{"compound": "orthorhombic Ca1 Pd1 Y1", "space_group": "Pnma", "system": "wavelength: 633, thickness: 10", "method": "PBE, from the optical spectrum", "free-carrier plasma frequency ω_p [eV]": 2.05}
{"compound": "Ca4Ga3Si5", "space_group": "Pmm2", "method": "r2SCAN, from the optical spectrum", "free-carrier plasma frequency ω_p [eV]": 4.10}
{"compound": "tetragonal Ga2 Mg2 Zn1", "space_group": "P4/mbm", "method": "r2SCAN, from the optical spectrum", "free-carrier plasma frequency ω_p [eV]": 7.13}
{"compound": "tetragonal Hg2 In1 Mg2", "space_group": "I4mm", "method": "r2SCAN, from the optical spectrum", "free-carrier plasma frequency ω_p [eV]": 8.21}